Formula & Space group & Theory & Remark & Static dielectric constant \\
\hline
tetragonal BaPdF$_4$ & I4/mcm & r²SCAN & - & 6.2 \\
trigonal RhGeSbO$_6$ & P$\bar{3}$1c & r²SCAN & - & 11.2 \\
trigonal RbAlMo$_2$O$_8$ & P$\bar{3}$m1 & PBEsol & - & 6.7 \\
cubic Na$_3$Sb & - & r2SCAN and r2SCAN+rVV10 & - & 20.2 \\
trigonal Ba$_5$Ir$_2$O$_9$ & P321 & r²SCAN & - & 18.4 \\
tetragonal ordered Cs$_{0.5}$Rb$_{0.5}$LiSe & P4mm & r²SCAN & - & 8.4 \\
rhombohedral RbMg$_4$Sb$_3$ & R$\bar{3}$m & PBEsol & doubtful & 14.4 \\
La5O2NS4 & C2/m & r²SCAN & - & 19.9 \\
half-Heusler ScAuSn & F-43m & r²SCAN & - & 19.9 \\
tetragonal Bi$_2$OS$_2$ & P4/nmm & r2SCAN and r2SCAN+rVV10 & - & 135.0 \\
Li3SbO4 & P2/c & r²SCAN & - & 12.8 \\
HfBaSi3O9 & #188 & r²SCAN & - & 8.6 \\
cubic K$_2$PdH$_6$ & Fm$\bar{3}$m & r2SCAN+D3(BJ)-ATM & - & 5.3 \\
monoclinic LiCeO$_2$ & P2$_1$/c & r2SCAN+U and HSE06 & - & 21.3 \\
monoclinic BaB$_2$S$_4$ & Cc & r²SCAN & - & 9.0 \\
Ti3Pt3Sn2Si & P3m1 & PBEsol & doubtful & 25.0 \\